Calculated properties

Zn2MnRa2As2O2 in I4/mmm was studied in r²SCAN (remark: the magnetic order is undecided), where its magnetic moment per formula unit equals 4.89 μB. PdCoHf2 in Fm-3m was studied in r²SCAN (remark: the magnetic order is undecided), where its magnetic moment per formula unit equals 0.65 μB. Within PBE+U, Cr2Sc2Rb2O7 in P-3m1 (remark: another spin order may be lower) is found to have a magnetic moment per formula unit of 5.86 μB. Within r²SCAN, HoLiTe2 in I4_1/amd (remark: 4f moments left out) is found to have a magnetic moment per formula unit of 0.00 μB. TlNi2GeO7As in P-3 was studied in r2SCAN+U+rVV10, where its magnetic moment per formula unit equals 0.00 μB. Within r2SCAN+U, U2BaO6 in Fm-3m is found to have a magnetic moment per formula unit of 0.00 μB. Within r2SCAN+rVV10, Be2Ge2AsP3 in C2 is found to have a magnetic moment per formula unit of 0.00 μB. Cu2MgCe2 in P4/mbm was studied in r²SCAN, where its magnetic moment per formula unit equals 0.00 μB. Within r²SCAN, TiCrNaO4 in P2/c is found to have a magnetic moment per formula unit of 0.00 μB. Within r²SCAN, AlCrBaP2 in P4_2/mmc is found to have a magnetic moment per formula unit of 0.00 μB. InTcZr2 in Fm-3m was studied in r²SCAN, where its magnetic moment per formula unit equals 0.00 μB. Within r2SCAN+U, GeW2O6 in C2/c is found to have a magnetic moment per formula unit of 0.00 μB.